First-principles data

When Li2Mg3Si2 [R3m] is calculated with DFT-r2SCAN, the computed VBM–CBM gap is 0.2 eV.